formula & space group & functional & result \\
\hline
KNb3O3 & Pm-3m & r²SCAN & unit cell volume 90.51 Å³; number of formula units Z 1; volume per atom 12.93 Å³ \\
MnPb₄ & Im3̄m, cubic & GGA-PBEsol & unit cell volume (Z = 2) 284.3 Å³ \\